{"compound": "monoclinic C6H12CaCoO12", "space_group": "C2/c", "method": "r2SCAN+U+rVV10", "quadrupole coupling size (Co) [MHz]": 109, "highest NQR line (Co) [MHz]": 21.5}
{"compound": "tetragonal AuGa2La3", "space_group": "P4/mmm", "method": "r2SCAN", "width of hyperbolic range [eV]": 0.00, "mean interband ε2 from 800 to 2500 nm": 38}